r²SCAN + spin-orbit coupling predicts that BiS₃Sc (space group P2₁/m) (remark: The undoped crystal's own electrons and holes change the coefficient by 10 μV/K or more up to 10¹⁸ per cm³ at 900 K, and the second set's often at heavier doping and lower temperature too. Those values hang on the gap, and on giving electrons and holes the same relaxation time. r2SCAN usually makes a gap too narrow. HSE06 gives these bands a gap of 1.39 eV) has a undoped conductivity over relaxation time (600 K) of 0.00029 ×10¹⁸ per Ω m s and a undoped conductivity over relaxation time (900 K) of 0.014 ×10¹⁸ per Ω m s.

r2SCAN gives NbNi₅ (space group F4̄3m) a magnetisation of 0.12 T and a spin polarisation at Fermi level of -12 %.